r²SCAN gives Ge1 Ni6 Zn5 (space group Immm, #71) a Ni 3d projected DOS at the Fermi level (states/eV per Ni atom) of 0.46, a Zn 3d projected DOS at the Fermi level (states/eV per Zn atom) of 0.009, a Ge 4s projected DOS at the Fermi level (states/eV per Ge atom) of 0.038 and a Ge 4p projected DOS at the Fermi level (states/eV per Ge atom) of 0.42.
r²SCAN gives Ge2 Ir2 La1 (space group P4/nmm, #129) a La 5d projected DOS at the Fermi level (states/eV per La atom) of 0.65, a La 4f projected DOS at the Fermi level (states/eV per La atom) of 0.086, an Ir 5d projected DOS at the Fermi level (states/eV per Ir atom) of 0.45, a Ge 4s projected DOS at the Fermi level (states/eV per Ge atom) of 0.041 and a Ge 4p projected DOS at the Fermi level (states/eV per Ge atom) of 0.36.
r²SCAN gives Co4 In1 Sc1 (space group P6_3mc, #186) a Sc 3d projected DOS at the Fermi level (states/eV per Sc atom) of 0.45, a Co 3d projected DOS at the Fermi level (states/eV per Co atom) of 1.13, an In 5s projected DOS at the Fermi level (states/eV per In atom) of 0.022 and an In 5p projected DOS at the Fermi level (states/eV per In atom) of 0.50.
r²SCAN predicts that BaCo2Al5 (space group Immm) has a Ba 5d projected DOS at the Fermi level (states/eV per Ba atom) of 0.43, a Co 3d projected DOS at the Fermi level (states/eV per Co atom) of 0.83 and an Al 3p projected DOS at the Fermi level (states/eV per Al atom) of 0.27.
r²SCAN gives RuPt (space group Pmmn) a Ru 4d projected DOS at the Fermi level (states/eV per Ru atom) of 0.96 and a Pt 5d projected DOS at the Fermi level (states/eV per Pt atom) of 0.65.
r²SCAN gives Cr1 Fe1 Mo1 (space group Imma, #74) a Mo 4d projected DOS at the Fermi level (states/eV per Mo atom) of 1.07, a Cr 3d projected DOS at the Fermi level (states/eV per Cr atom) of 0.95 and a Fe 3d projected DOS at the Fermi level (states/eV per Fe atom) of 0.86.
r²SCAN predicts that Ba1 Mg9 Pt2 (space group I4_1/amd, #141) has a Ba 5d projected DOS at the Fermi level (states/eV per Ba atom) of 1.47 and a Pt 5d projected DOS at the Fermi level (states/eV per Pt atom) of 0.22.
r²SCAN gives Bi6 Co1 Zr10 (space group P-31m, #162) a Zr 4d projected DOS at the Fermi level (states/eV per Zr atom) of 1.12, a Co 3d projected DOS at the Fermi level (states/eV per Co atom) of 0.59, a Bi 6s projected DOS at the Fermi level (states/eV per Bi atom) of 0.013 and a Bi 6p projected DOS at the Fermi level (states/eV per Bi atom) of 0.085.
r²SCAN gives C15b LaMgNi4 a La 5d projected DOS at the Fermi level (states/eV per La atom) of 0.28, a La 4f projected DOS at the Fermi level (states/eV per La atom) of 0.063 and a Ni 3d projected DOS at the Fermi level (states/eV per Ni atom) of 0.70.
r²SCAN predicts that Mg4 Sn2 Sr1 (space group P4_2/mnm, #136) has a Sr 4d projected DOS at the Fermi level (states/eV per Sr atom) of 0.62, a Sn 5s projected DOS at the Fermi level (states/eV per Sn atom) of 0.032 and a Sn 5p projected DOS at the Fermi level (states/eV per Sn atom) of 0.31.
r²SCAN gives Ru1 Ti1 Zr1 (space group Cmcm, #63) a Zr 4d projected DOS at the Fermi level (states/eV per Zr atom) of 0.52, a Ti 3d projected DOS at the Fermi level (states/eV per Ti atom) of 1.14 and a Ru 4d projected DOS at the Fermi level (states/eV per Ru atom) of 0.28.
r2SCAN+rVV10 predicts that Au1 Ba1 Te3 V1 (space group P2_1/m, #11) has a Ba 5d projected DOS at the Fermi level (states/eV per Ba atom) of 0.059, an Au 5d projected DOS at the Fermi level (states/eV per Au atom) of 0.12, a V 3d projected DOS at the Fermi level (states/eV per V atom) of 1.24, a Te 5s projected DOS at the Fermi level (states/eV per Te atom) of 0.006 and a Te 5p projected DOS at the Fermi level (states/eV per Te atom) of 0.21.
r²SCAN gives As3 Cr1 Mo1 (space group C2/m, #12) a Mo 4d projected DOS at the Fermi level (states/eV per Mo atom) of 0.67, a Cr 3d projected DOS at the Fermi level (states/eV per Cr atom) of 0.71, an As 4s projected DOS at the Fermi level (states/eV per As atom) of 0.020 and an As 4p projected DOS at the Fermi level (states/eV per As atom) of 0.24.
r²SCAN predicts that antiperovskite Co3InN has a Co 3d projected DOS at the Fermi level (states/eV per Co atom) of 0.47, an In 5s projected DOS at the Fermi level (states/eV per In atom) of 0.037, an In 5p projected DOS at the Fermi level (states/eV per In atom) of 0.034 and a N 2p projected DOS at the Fermi level (states/eV per N atom) of 0.053.
r²SCAN gives Ge4 In1 Pd2 Y4 (space group C2/m, #12) an Y 4d projected DOS at the Fermi level (states/eV per Y atom) of 0.35, a Pd 4d projected DOS at the Fermi level (states/eV per Pd atom) of 0.20, an In 5s projected DOS at the Fermi level (states/eV per In atom) of 0.012, an In 5p projected DOS at the Fermi level (states/eV per In atom) of 0.12, a Ge 4s projected DOS at the Fermi level (states/eV per Ge atom) of 0.010 and a Ge 4p projected DOS at the Fermi level (states/eV per Ge atom) of 0.20.
r²SCAN predicts that Ga16 Rh3 (space group Ccce, #68) has a Rh 4d projected DOS at the Fermi level (states/eV per Rh atom) of 0.18, a Ga 4s projected DOS at the Fermi level (states/eV per Ga atom) of 0.064 and a Ga 4p projected DOS at the Fermi level (states/eV per Ga atom) of 0.14.